Within r2SCAN, MgZn2N2 [#73] is found to have a highest zone-centre vibrational wavenumber excluding the longitudinal-optical (LO) shift of 595 cm^-1, a frequency of the lowest-lying optical mode of 95 cm^-1 and a root-mean-square vibrational frequency of 359 cm^-1.
SrLaTeSe [R3m] was studied in r2SCAN+rVV10, where its zz component of the Sr electric-field-gradient tensor in its principal axis system equals -0.27 ×10²¹ V/m², its η of the EFG at Sr equals 0.00, its unsigned quadrupole coupling constant (QCC) of Sr equals 1.97 MHz, its highest Sr NQR frequency equals 0.328 MHz, its zz component of the La electric-field-gradient tensor in its principal axis system equals 0.06 ×10²¹ V/m² and its η of the EFG at La equals 0.00.
Within r2SCAN, ZrIr7 [Fm-3m] is found to have an abs. cross section per particle volume (small sphere in water, 400–700 nm) of 10 μm²/μm³ and an abs. cross section per particle volume (small sphere in water, 700–1350 nm) of 2.7 μm²/μm³.
As measured, MnSi2 (phase not stated) has a density of 5.24 g/cm³ (286 K). Within r2SCAN+rVV10, manganese disilicide (MnSi2) [#70] is found to have a volumetric mass density of 5.32 g/cm³, a cohesive energy (E_coh) of 4.52 eV/atom and a DOS(EF) of 0.142 per eV per atom.
hexagonal zirconium monoxide [#189] (at 600 K) was studied in r2SCAN, where its median phonon MFP for thermal transport equals 33 nm, its median group speed of heat-conducting phonon modes equals 3.7 km s⁻¹ and its τ_median of heat-conducting phonons equals 8.7 ps.
Within PBEsol, CaZnSbH [#166] is found to have a volumetric mass density of 4.692 g/cm³, an average nearest-neighbor distance of 2.220 Å, a cell length a of 4.312 Å, a c-axis lattice parameter of 30.09 Å and an avg. NN distance at the Sb site (3 neighbors) of 2.640 Å.
AgAuZn2 [Fm-3m] was studied in r2SCAN, where its Bader partial charge averaged over Ag sites equals -0.13 e, its Bader partial charge averaged over Au sites equals -0.83 e and its Bader partial charge averaged over Zn sites equals 0.48 e.
Within r2SCAN with HSE06 band edges, Al2O3 covered by largely disordered Tl3Ru, interfacial oxygen 7 nm⁻² (remark: a learned potential made the glass; doubtful) is found to have a hole injection barrier of 3.006 eV.
HfPd6Ag [Amm2] was studied in PBEsol (remark: doubtful: it relaxed to a cell whose proportions differ from the given one's by over 8%), where its density of states N(E) averaged over approximately EF ± 0.4 eV equals 0.796 states/eV per atom and its configurational energy (P4/mmm ordering taken as zero) equals 4.660 meV atom⁻¹.
Within r2SCAN+rVV10 and r2SCAN, AlBS3 [#36] is found to have a second-order elastic constant C44 of 8.0 GPa, a second-order elastic constant C55 of 68.1 GPa and a second-order elastic constant C66 of 16.4 GPa.
Y4Ag3In [#123] was studied in r2SCAN, where its density of states N(E) averaged over approximately EF ± 0.2 eV equals 0.683 states/eV per atom.
CrB-type ScSi [Cmcm] was studied in LAK, where its volume per atom equals 18 A^3/atom.